r²SCAN predicts that Mo4ZrHf [F-43m, no. 216] has a volume per atom of 18 Å^3/atom.

r2SCAN+rVV10 with HSE06 band edges predicts that F-43m ZnS(110) on Immm CsS(101), fit 3 has an E_v(ZnS) - E_v(CsS) of -2.89 eV and an E_c(ZnS) - E_c(CsS) of -2.19 eV.

r²SCAN gives HfTa2Ir2CuInSn2 [Imm2] a volume per atom of 20 Å^3/atom.

r2SCAN and HSE06 gives double perovskite RuLa2LiO6 a vibrational frequency with the highest IR intensity of 366 cm-1, an integrated IR intensity (strongest peak) of 945 km/mol, a total intensity of the IR-active modes of 10344 km/mol and a highest LO frequency of the IR-active modes of 689 cm-1.

vdW-DF-cx predicts that SiZr2TiO8 [Cmm2, no. 35] (remark: doubtful) has an electron band mass of 1.63 m₀.

PET-MAD-S 1.6 (machine-learned potential) predicts that IrCoV2Si2 [P-4m2, no. 115] (+2% [110] uniaxial strain) has a volume per atom of 14 Å^3/atom.

HSE06 gives Y6P2Te3S [C2/m, no. 12] a calculated energy gap of 0.0 eV.

r2SCAN+rVV10 gives F-43m BeS(110) on Pnma Sn2S3(001) a W_sep of 0.21 J/m2, a minimum atom–atom distance between film and substrate of 2.38 Å and an interfacial dipole of 0.29 eV.

r2SCAN+rVV10 predicts that C10H9ClN2O6 [P-1, no. 2] has a nearest-neighbour C–H distance of 1.08 Å, a nearest-neighbour C–O distance of 1.21 Å, a nearest-neighbour O–N distance of 1.22 Å, a smallest carbon–carbon separation d_min of 1.38 Å and a nearest-neighbour C–Cl distance of 1.71 Å.

G0W0+BSE predicts that Ti2SrCaO6 [I-42m, no. 121] (at p = 4 GPa) has an E_b^exc of the direct-exciton ground state of 0.490 eV and a refractive index at 589 nm including excitonic effects of 2.381.

r²SCAN predicts that PuTh2Ba3N6 [C2/m, no. 12] has a D(E_F) of 0.014 per eV per atom.

r²SCAN predicts that Sn4Cu3U3 [I-43d, no. 220] has a Drude plasma frequency of 1.13 eV, a Fermi-surface rms average of v_F of 1.27 ×10⁵ m/s and a ρλ of 53.3 ×10⁻¹⁶ Ω m².

r²SCAN gives huttonite (thorium silicate) an EFG V_zz (Th) of 34.1 ×10²¹ V/m², an EFG asymmetry parameter η at the Th site of 0.50, a magnitude of the Th quadrupole coupling constant of 2561 MHz, a max. NQR freq. (Th) of 735 MHz, an EFG V_zz (Si) of -1.93 ×10²¹ V/m² and an EFG asymmetry parameter η at the Si site of 0.46.

r2SCAN+rVV10 with HSE06 band edges gives the orthorhombic silver copper sulfide (010)/cubic lanthanum aluminate (110) heterointerface an E_v(AgCuS) - E_v(LaAlO3) of 1.50 eV and an E_c(AgCuS) - E_c(LaAlO3) of -2.24 eV.

r2SCAN+rVV10 shifted to the HSE06 gap gives TaPb2K3S6 [C2/m, no. 12] a calculated absorption onset energy minus bandgap of 0.02 eV, a lowest photon energy with direct absorption coefficient α_dir ≥ 10 μm⁻¹ of 1.93 eV and an ideal solar conversion efficiency of a 0.5 micron thick PV cell without phonon-assisted absorption of 26.1 %.

r2SCAN+rVV10 predicts that lead(001)/nickel disilicide (111) (fluorite type) has a W_sep of 1.22 J/m2, a W_ad (capped at 2γ_metal) of 0.93 J/m2, a Young–Dupré contact angle of 0 ° and an equilibrium interface separation d_eq of 2.35 Å.

r2SCAN+rVV10 gives Ho2NBr3 [C2/m, no. 12] a nearest-neighbour Ho–N distance of 2.21 Å and a nearest-neighbour Ho–Br distance of 2.85 Å.

r²SCAN predicts that Ba2PbOsO6 [P-1] has a nearest-neighbour Os–O distance of 1.91 Å, a nearest-neighbour Pb–O distance of 2.45 Å and a nearest-neighbour Ba–O distance of 2.68 Å.

r²SCAN predicts that SrZn2 [P6/mmm] has a reflectivity at 450 nm of 64 %, a reflectivity at 550 nm of 65 %, a reflectivity at 633 nm of 71 % and a reflectivity at 650 nm of 74 %.

r2SCAN+rVV10 gives the cubic copper(I) iodide (110)/cubic indium phosphide (110) heterointerface (remark: not checked against measurements) an E_v(CuI) - E_v(InP) of 0.69 eV and an E_c(CuI) - E_c(InP) of 1.17 eV.

r2SCAN+rVV10 predicts that C15H13AgN8O3 [P-1, no. 2] has an EFG V_zz (Ag) of 11.0 ×10²¹ V/m² and an EFG asymmetry parameter η at the Ag site of 0.39.

r²SCAN predicts that Au2Rb8O [Cmmm, no. 65] has a net magnetization of 0.0 μB/atom.

r²SCAN predicts that Cu2Sr3O6 [I4/mmm, no. 139] has a maximum ρλ over the transport axes of 183 ×10⁻¹⁶ Ω m².

HSE06 with spin–orbit coupling gives p-type conduction in ScCuBa2O4 [P4/mmm, no. 123] a Seebeck coefficient α for a doping density of 1e+18/cm³ at 300 K of 611 μV K⁻¹, a Seebeck coefficient α for a doping density of 1e+19/cm³ at 300 K of 418 μV K⁻¹, a Seebeck coefficient α for a doping density of 1e+20/cm³ at 300 K of 259 μV K⁻¹ and a Seebeck coefficient α for a doping density of 1e+21/cm³ at 300 K of 172 μV K⁻¹.